Computed values

Crystal	Symmetry	Case	lab value	Method	Result
(100)-oriented N6Sc5Y surface	C2/m	d_slab = 9.6 Å	-	r2SCAN	surface ionization energy 3.38 eV
cesium stannate (Cs2SnO3)	Cmcm	(110)-oriented surface	-	vdW-DF-cx	surface ionization energy 3.26 eV
HfSn3Se8	P-3m1	sheet, 3 layers	-	r2SCAN+rVV10	surface ionization energy 6.30 eV
hafnium diselenide (HfSe2)	-	free-standing 2D crystal	-	PBE	ionization energy 5.75 eV
tetragonal tin monoxide	-	free-standing 2D crystal, 2L	SnO (P4/nmm): surface ionisation energy = 4.65 eV (film, p-type, measured in air, photoelectron spectroscopy in air)	r2SCAN+D3(BJ)	surface ionization energy 4.69 eV
lead selenide (PbSe)	Cmcm	free-standing 2D crystal, 3L	-	HSE06@PBE	surface ionization energy 4.78 eV
(10-10)-oriented ordered Sn0.5Ge0.5 surface	P6_3mc	7.5 Å thick hydrogen-passivated film	-	r2SCAN	surface ionization energy 4.65 eV
(100)-oriented As2Ga3P surface	Pmn2_1	d_slab = 4.0 Å	-	WC	surface ionization energy 5.37 eV